Within HSE06 hybrid DFT, Li2CeMoO4 (I-4m2) is found to have a theoretical smallest direct gap of 2.36 eV.
Within r2SCAN+U+rVV10, (NH4)2Mn(H2P2O7)2·2H2O (P-1) is found to have an average on-site plus induced spin moment μ_s per Mn of 5 μB.
rhombohedral Bi4As3 (R-3m, rhombohedral) was studied in r2SCAN+rVV10, where its L* equals 94, its color coordinate a* equals 0.00, its CIE 1976 b* coordinate equals 0.00 and its CIELAB chroma C* equals 0.00.
V_S in rock-salt SrS (Fm-3m, cubic) (under the most favorable growth conditions for the defect) was studied in r2SCAN+rVV10 with HSE06 band edges (remark: further charges may be stable), where its E_form (E_F at midgap) equals -0.72 eV.